First-principles data

CdZn5SSe5 [No. 156] was studied in Stillinger-Weber (force field), where its elastic constant C44 equals 27.00 GPa, its ν_VRH equals 0.296, its longitudinal wave speed cL in a polycrystal equals 4.498 km s⁻¹, its transverse sound velocity vt of the polycrystalline aggregate equals 2.421 km s⁻¹ and its Debye temperature derived from elastic moduli equals 282.5 K.
Within PET-OMAD-S (machine-learned potential), Ba2BiI [No. 166] is found to have an elastic constant C44 of 13.74 GPa, a ν_VRH of 0.261, a longitudinal wave speed cL in a polycrystal of 2.451 km s⁻¹, a transverse sound velocity vt of the polycrystalline aggregate of 1.395 km s⁻¹ and a Debye temperature derived from elastic moduli of 129.7 K.
Within SevenNet-l3i5 (machine-learned potential), Ag2HgSiTe4 [No. 121] is found to have an elastic constant C44 of 16.33 GPa, a ν_VRH of 0.348, a longitudinal wave speed cL in a polycrystal of 2.926 km s⁻¹, a transverse sound velocity vt of the polycrystalline aggregate of 1.413 km s⁻¹ and a Debye temperature derived from elastic moduli of 147.9 K.
Within PET-OMat-S (machine-learned potential), La4SnSe2S [No. 139] is found to have an elastic constant C44 of 17.79 GPa, a highest Γ-point phonon frequency of the simulation cell of 234.2 cm-1, a mixing enthalpy with respect to I4/mmm La4SnSe3 and I4/mmm La4SnS3 of 0.243 meV/atom, a ν_VRH of 0.285, a longitudinal wave speed cL in a polycrystal of 4.142 km s⁻¹ and a transverse sound velocity vt of the polycrystalline aggregate of 2.272 km s⁻¹.
CoFe [P-3m1] was studied in PET-OMat-S (machine-learned potential), where its elastic constant C44 equals 76.42 GPa, its ν_VRH equals 0.287, its longitudinal wave speed cL in a polycrystal equals 5.938 km s⁻¹, its transverse sound velocity vt of the polycrystalline aggregate equals 3.247 km s⁻¹ and its Debye temperature derived from elastic moduli equals 478.8 K.
Sn2GeSi [No. 115] was studied in DFT (PBEsol), where its elastic constant C44 equals 41.34 GPa, its ν_VRH equals 0.254, its HV (empirical estimate) equals 5.008 GPa, its longitudinal wave speed cL in a polycrystal equals 4.454 km s⁻¹, its transverse sound velocity vt of the polycrystalline aggregate equals 2.558 km s⁻¹ and its Debye temperature derived from elastic moduli equals 279.6 K.
Within SevenNet-l3i5 (machine-learned potential), V5WRu4 [No. 123] is found to have an elastic constant C44 of 45.49 GPa, a ν_VRH of 0.413, a longitudinal wave speed cL in a polycrystal of 5.754 km s⁻¹, a transverse sound velocity vt of the polycrystalline aggregate of 2.212 km s⁻¹ and a Debye temperature derived from elastic moduli of 310.8 K.
Within PET-OMat-S (machine-learned potential), tetragonal SrCuO2 is found to have an elastic constant C44 of 49.20 GPa, a ν_VRH of 0.255, a longitudinal wave speed cL in a polycrystal of 5.898 km s⁻¹, a transverse sound velocity vt of the polycrystalline aggregate of 3.384 km s⁻¹ and a Debye temperature derived from elastic moduli of 469.2 K.
Within GFN1-xTB (tight binding), MoCo3Si5 [I-4m2] is found to have an elastic constant C44 of 56.61 GPa, a ν_VRH of 0.355, a longitudinal wave speed cL in a polycrystal of 6.552 km s⁻¹, a transverse sound velocity vt of the polycrystalline aggregate of 3.107 km s⁻¹ and a Debye temperature derived from elastic moduli of 427.7 K.
Within SevenNet-l3i5 (machine-learned potential), La2Ni4CoSi3 [No. 115] is found to have an elastic constant C44 of 45.31 GPa, a ν_VRH of 0.356, a longitudinal wave speed cL in a polycrystal of 4.894 km s⁻¹, a transverse sound velocity vt of the polycrystalline aggregate of 2.313 km s⁻¹ and a Debye temperature derived from elastic moduli of 308.0 K.
Within DFT (PBEsol), Ga3AlAs2Sb2 [R3m] is found to have an elastic constant C44 of 30.16 GPa, a ν_VRH of 0.266, a HV (empirical estimate) of 4.896 GPa, a longitudinal wave speed cL in a polycrystal of 4.473 km s⁻¹, a transverse sound velocity vt of the polycrystalline aggregate of 2.527 km s⁻¹ and a Debye temperature derived from elastic moduli of 283.4 K.
Nb5Mo3 [P4/mmm] was studied in PET-MAD-S 1.6 (machine-learned potential), where its elastic constant C44 equals 39.45 GPa, its ν_VRH equals 0.328, its longitudinal wave speed cL in a polycrystal equals 4.785 km s⁻¹, its transverse sound velocity vt of the polycrystalline aggregate equals 2.422 km s⁻¹ and its Debye temperature derived from elastic moduli equals 312.8 K.
Within DFT (PBEsol), Mg2Fe3Al [R-3m] is found to have an elastic constant C44 of 65.45 GPa, a ν_VRH of 0.252, a longitudinal wave speed cL in a polycrystal of 6.236 km s⁻¹, a transverse sound velocity vt of the polycrystalline aggregate of 3.592 km s⁻¹ and a Debye temperature derived from elastic moduli of 491.5 K.
Within PET-OMAD-S (machine-learned potential), MgGeP2 [I-42d] is found to have an elastic constant C44 of 41.28 GPa, a ν_VRH of 0.306, a longitudinal wave speed cL in a polycrystal of 5.970 km s⁻¹, a transverse sound velocity vt of the polycrystalline aggregate of 3.157 km s⁻¹ and a Debye temperature derived from elastic moduli of 375.3 K.
CdHg2Zn2Te5 [R3m] was studied in DFT (PBEsol), where its elastic constant C44 equals 14.92 GPa, its ν_VRH equals 0.332, its longitudinal wave speed cL in a polycrystal equals 3.143 km s⁻¹, its transverse sound velocity vt of the polycrystalline aggregate equals 1.576 km s⁻¹ and its Debye temperature derived from elastic moduli equals 166.2 K.
HfTiNbC3 [I4mm] was studied in SevenNet-l3i5 (machine-learned potential), where its elastic constant C44 equals 143.7 GPa, its ν_VRH equals 0.230, its longitudinal wave speed cL in a polycrystal equals 7.569 km s⁻¹, its transverse sound velocity vt of the polycrystalline aggregate equals 4.482 km s⁻¹ and its Debye temperature derived from elastic moduli equals 654.8 K.